TiMo₇ (space group R-3m, No. 166), neutral vacant Mo site (site 3 of 3), 32-atom host supercell
functional: BEEF-vdW
density of states within about 0.4 eV of the Fermi energy: 0.710 states/eV per atom

K₂HgTe₂ (110) surface (space group C2/m, No. 12), d_slab = 14.6 Å
functional: HISS
calculated lowest direct bandgap: 2.756 eV

C₁₈H₁₈CoN₄O₆ (space group P-1, No. 2)
functional: r2SCAN+rVV10
remark: without LO-TO splitting
highest-frequency Γ mode without LO–TO splitting: 3565 cm-1

AgTaTeO₆ (space group P-31c, No. 163)
functional: DFT (r2SCAN)
αe: 2.65
binding energy of the electron polaron: 121 meV
hole Fröhlich coupling constant: 3.73
hole-polaron binding energy Eb: 195 meV
hole polaron effective mass: 4.7 m_e
average energy of the polar longitudinal-optic modes: 49 meV

LiBa₅GaN₃F₅ (space group Pnma, No. 62)
functional: DFT (r2SCAN)
electric field gradient (EFG) Vzz at lithium nuclei: 0.181 ×10²¹ V/m²
EFG asymmetry (Li): 0.07
Li NQCC (absolute value): 0.175 MHz
position of the highest-frequency peak in the lithium NQR spectrum: 0.088 MHz
electric field gradient (EFG) Vzz at gallium nuclei: 20.1 ×10²¹ V/m²
EFG asymmetry (Ga): 0.10

Pt₂NiIn (space group I4/mmm, No. 139)
functional: DFT (r2SCAN)
number of 5p electrons per indium atom in filled states: 2.3
band center ε_5p − EF of occupied In states: -4.42 eV

beta-Si₃N₄, vacant Si site neighboring O at an interstitial site
functional: DFT (r2SCAN)
remark: v_Si–O_i(-4) may not be converged; the host may rearrange around v_Si–O_i(-5); v_Si–O_i(-5) may not be converged; v_Si–O_i can rearrange into a lower defect
E(4-/5-) - E_VBM: 3.19 eV

Rb2SnMg2Te4 (space group C2/m)
functional: DFT (r2SCAN)
average nearest-neighbor distance at the 8-coordinate Rb site: 3.861 Å